Computed values

formula & symmetry & case & method & result \\
\hline
KSmS2 & R-3m & at 300 K & r2SCAN+rVV10 & median heat-carrier speed in the least thermally conductive direction 1.7 km/s; median phonon scattering time for heat-carrying modes in the direction of poorest heat conduction 28 ps \\
SrRuO3 & P21/m & at 300 K & r2SCAN & median group speed of heat-carrying modes in the direction of best heat conduction 2.6 km/s; τ$_{median}$ of heat carriers along the axis of largest κ 6.2 ps \\
PbS$_3$Zr & Pnma, No. 62 & at T = 300 K & r2SCAN & median heat-carrier speed in the least thermally conductive direction 1.2 km/s; median phonon scattering time for heat-carrying modes in the direction of poorest heat conduction 32 ps \\
F$_8$In$_2$Mg & C2/m, No. 12 & at T = 300 K & r2SCAN & median group speed of heat-carrying modes in the direction of best heat conduction 2.8 km/s; τ$_{median}$ of heat carriers along the axis of largest κ 6.5 ps \\
tritin tetroxide & P2$_1$/c, No. 14 & at T = 600 K & r2SCAN+rVV10 & median heat-carrier speed in the least thermally conductive direction 1.4 km/s; median phonon scattering time for heat-carrying modes in the direction of poorest heat conduction 36 ps \\
CrLi$_2$O$_4$V & C2/m, No. 12 & at T = 300 K & r2SCAN+U & median group speed of heat-carrying modes in the direction of best heat conduction 3.5 km/s; τ$_{median}$ of heat carriers along the axis of largest κ 2.9 ps \\
CaClFeO$_2$ & C2/m, No. 12 & at T = 600 K & r2SCAN+U & median heat-carrier speed in the least thermally conductive direction 1.7 km/s; median phonon scattering time for heat-carrying modes in the direction of poorest heat conduction 3.6 ps \\
Tb3NS3 & Pnma & at 600 K & r2SCAN & median heat-carrier speed in the least thermally conductive direction 1.7 km/s; median phonon scattering time for heat-carrying modes in the direction of poorest heat conduction 10 ps \\
diphosphorus trisulfide & Pmn2$_1$, No. 31 & at T = 600 K & r2SCAN+rVV10 & median group speed of heat-carrying modes in the direction of best heat conduction 2.5 km/s; τ$_{median}$ of heat carriers along the axis of largest κ 2.3 ps \\
Sb$_3$Se$_8$V & R$\bar{3}$m, No. 166 & at T = 300 K & r2SCAN+rVV10 & median group speed of heat-carrying modes in the direction of best heat conduction 1.9 km/s; τ$_{median}$ of heat carriers along the axis of largest κ 21 ps \\
AlGaS$_3$ & Cmc2$_1$, No. 36 & at T = 600 K & r2SCAN+rVV10 & median heat-carrier speed in the least thermally conductive direction 1.9 km/s; median phonon scattering time for heat-carrying modes in the direction of poorest heat conduction 33 ps \\
FeTaTe$_3$ & P2$_1$/m, No. 11 & at T = 600 K & r2SCAN+rVV10 & median heat-carrier speed in the least thermally conductive direction 0.91 km/s; median phonon scattering time for heat-carrying modes in the direction of poorest heat conduction 39 ps \\
ZrRuI6 & P31m & at 600 K & r2SCAN+rVV10 & median heat-carrier speed in the least thermally conductive direction 0.83 km/s; median phonon scattering time for heat-carrying modes in the direction of poorest heat conduction 8.7 ps \\
Au$_2$BaGeSe$_4$ & I222, No. 23 & at T = 300 K & r2SCAN+rVV10 & median group speed of heat-carrying modes in the direction of best heat conduction 0.95 km/s; τ$_{median}$ of heat carriers along the axis of largest κ 8.3 ps \\
OTeZr & P4/nmm, No. 129 & at T = 300 K & r2SCAN+rVV10 & median heat-carrier speed in the least thermally conductive direction 1.6 km/s; median phonon scattering time for heat-carrying modes in the direction of poorest heat conduction 190 ps \\
Li$_2$NbO$_4$Ta & P$\bar{6}$m2, No. 187 & at T = 600 K & r2SCAN & median group speed of heat-carrying modes in the direction of best heat conduction 3.3 km/s; τ$_{median}$ of heat carriers along the axis of largest κ 2.2 ps \\